Crystal	Space group	Functional	Result
ScPt2Ni	I4/mmm	r²SCAN	formation energy -0.84 eV/atom
hafnium oxysulfide	R3̄m	HSE	computed least direct gap 3.75 eV